{"formula": "LuOBr (lutetium oxide bromide)", "case": "two-dimensional structure, parallel-stacked bilayer, Br on top of O", "xc": "vdW-DF-C09", "adhesion energy between the two layers [J/m^2]": 0.296}